First-principles data

Within isotropic Eliashberg theory in r2SCAN, monoclinic Ti5O in C2/m (spin-orbit: if heavy) is found to have a superconducting temperature by isotropic Eliashberg theory of 0.5 K.